DFT results

| crystal | symmetry | theory | remark | result |
|---|---|---|---|---|
| Ba3SrTi2Re2O12 | Pn-3m | r²SCANh | - | total magnetic moment 0.00 μB/formula unit |
| Ni4ZnGa | Amm2 | DFT-r2SCAN | - | magnetic moment 0.64 μB/formula unit |
| Y2FeAlO6 | P2_1/c | r²SCAN+U | - | total magnetization 0.00 μB per formula unit |
| FeMoO4Br | Cm | r²SCAN+U+rVV10 | - | total magnetic moment per formula unit 0.00 μB |
| Ba4Ac2Al9 | R-3m | DFT-r2SCAN | - | total spin moment 0.00 μB/formula unit |
| Ca4O3 | P4/nmm | DFT-r2SCAN | - | total spin moment 0.00 μB/formula unit |
| Mg2BeO3 | Cmc2_1 | DFT-r2SCAN | - | total magnetic moment 0.00 μB per formula unit |
| CoO | P6_3/mmc | DFT-PBEsol | - | magnetic moment per formula unit 0.00 μB |
| Co4Pd8NiPt3 | R3m | SOGGA11 | another spin order may be lower | net moment 11.61 μB/formula unit |
| Mn3NiAs | P-4m2 | DFT-HSE06 | - | net moment 0.00 μB/formula unit |
| BaTh2Sb2S | P4/nmm | r²SCAN+rVV10 | - | net magnetic moment 0.00 μB per formula unit |
| BaS2O7 | Cc | DFT-HSE06 | - | net magnetic moment 0.00 μB per formula unit |
| La3BiO4I4 | Pmm2 | DFT-r2SCAN | - | total magnetic moment 0.00 μB per formula unit |
| Rb3ReH6 | Fm-3m | DFT-r2SCAN | another spin order may be lower | total magnetization 2.0 μB per formula unit |
| tephroite (Mn2SiO4) | - | DFT-PBEsol | in its own antiferromagnetic order | net moment per formula unit 0.00 μB |
| MoRu3 | P-6m2 | DFT-r2SCAN | - | total spin moment 0.00 μB per formula unit |
| CoCu5AgBe3 | P4mm | DFT-r2SCAN | - | net moment 0.00 μB/formula unit |
| ScNi2IrB | P4/mmm | DFT-r2SCAN | - | net magnetic moment 0.00 μB per formula unit |
| CuZn3O4 | P3m1 | DFT-PBEsol | - | total magnetic moment 0.37 μB per formula unit |
| Ba2CoNbO6 | C2/c | r²SCAN+U | - | magnetic moment 0.00 μB per formula unit |
| Ra2Rh5B4 | Fmmm | DFT-PBE | - | total spin moment 0.00 μB per formula unit |
| Sr3MnGe2O9 | C2/c | PBE+U | another spin order may be lower | total magnetic moment per formula unit 3.0 μB |
| Li2HgPd2O4 | C2/m | DFT-r2SCAN | - | total spin moment 0.00 μB/formula unit |
| Nb4W3Cr | P4/mmm | DFT-r2SCAN | - | magnetic moment per formula unit 0.00 μB |